DFT results

monoclinic PdSe$_2$; DFT (r2SCAN); highest principal lattice thermal conductivity (LTC) at 300 K from an r2SCAN phonon BTE calculation 11.47 W/m-K; increase in κ$_L$ from natural abundance to isotopically pure at 300 K in r2SCAN 4.2 %
wolframite-type GaTaO$_4$; DFT (r2SCAN); highest principal lattice thermal conductivity (LTC) at 300 K from an r2SCAN phonon BTE calculation 11.76 W/m-K
Bi1 La1 O6 Te1 (P2$_1$2$_1$2$_1$, orthorhombic), temperature: 300; DFT (r2SCAN); highest principal lattice thermal conductivity (LTC) at 300 K from an r2SCAN phonon BTE calculation 1.45 W/m-K; r2SCAN-BTE orientationally averaged lattice thermal conductivity at 300 K in the isotopically pure limit 1.38 W/m-K; four-phonon contribution to the total scattering rate of heat-carrying phonons at 300 K (BTE, r2SCAN) 9.0 %; MFP below which phonons contribute 50% of κ$_{lat}$ at 300 K (r²SCAN, BTE) 26.9 nm; phononic thermal conductivity κ$_{ph}$ parallel to the crystallographic a axis at 300 K from the BTE at the r2SCAN level 1.41 W/m-K; κ$_L$ along b at 300 K (r2SCAN, phonon BTE) 1.28 W/m-K
Rb2WO2F4 (Cm), temperature: 300; DFT (r2SCAN); highest principal lattice thermal conductivity (LTC) at 300 K from an r2SCAN phonon BTE calculation 0.74 W/m-K; r2SCAN-BTE orientationally averaged lattice thermal conductivity at 300 K in the isotopically pure limit 0.70 W/m-K; four-phonon contribution to the total scattering rate of heat-carrying phonons at 300 K (BTE, r2SCAN) 27.0 %; MFP below which phonons contribute 50% of κ$_{lat}$ at 300 K (r²SCAN, BTE) 5.2 nm; phononic thermal conductivity κ$_{ph}$ parallel to the crystallographic a axis at 300 K from the BTE at the r2SCAN level 0.72 W/m-K; κ$_L$ along b at 300 K (r2SCAN, phonon BTE) 0.74 W/m-K
copper gallium aluminum selenide Cu$_2$GaAlSe$_4$ (I$\bar{4}$2m, tetragonal), temperature: 300; DFT (r2SCAN); highest principal lattice thermal conductivity (LTC) at 300 K from an r2SCAN phonon BTE calculation 7.69 W/m-K; r2SCAN-BTE orientationally averaged lattice thermal conductivity at 300 K in the isotopically pure limit 7.29 W/m-K; four-phonon contribution to the total scattering rate of heat-carrying phonons at 300 K (BTE, r2SCAN) 15.7 %; MFP below which phonons contribute 50% of κ$_{lat}$ at 300 K (r²SCAN, BTE) 163.0 nm; phononic thermal conductivity κ$_{ph}$ parallel to the crystallographic a axis at 300 K from the BTE at the r2SCAN level 7.69 W/m-K; κ$_L$ along b at 300 K (r2SCAN, phonon BTE) 7.69 W/m-K
KTiPSe5 (C2/m); r²SCAN+rVV10; highest principal lattice thermal conductivity (LTC) at 300 K from an r2SCAN phonon BTE calculation 0.93 W/m-K
Be3WN4 (Pmn21), temperature: 300; DFT (r2SCAN); highest principal lattice thermal conductivity (LTC) at 300 K from an r2SCAN phonon BTE calculation 33.02 W/m-K; r2SCAN-BTE orientationally averaged lattice thermal conductivity at 300 K in the isotopically pure limit 31.58 W/m-K; four-phonon contribution to the total scattering rate of heat-carrying phonons at 300 K (BTE, r2SCAN) 2.7 %; MFP below which phonons contribute 50% of κ$_{lat}$ at 300 K (r²SCAN, BTE) 133.6 nm; phononic thermal conductivity κ$_{ph}$ parallel to the crystallographic a axis at 300 K from the BTE at the r2SCAN level 33.02 W/m-K; κ$_L$ along b at 300 K (r2SCAN, phonon BTE) 26.30 W/m-K
Al1 O3 Si1 (P$\bar{3}$1m, trigonal); DFT (r2SCAN); highest principal lattice thermal conductivity (LTC) at 300 K from an r2SCAN phonon BTE calculation 68.60 W/m-K